Simulation summary

Compound	Symmetry	Functional	Plasma frequency [eV]	Rms Fermi velocity [×10⁵ m/s]	Resistivity times mean free path [×10⁻¹⁶ Ω m²]	Lowest plasma frequency [eV]	Highest plasma frequency [eV]	Resistivity times mean free path along best axis [×10⁻¹⁶ Ω m²]
LaMg6Cu2	P4/mmm, No. 123	r²SCAN	5.52	7.01	12.0	4.63	5.92	10.6
Ag3Te2	P-421m	r2SCAN+rVV10	2.67	3.10	22.5	2.58	2.72	21.7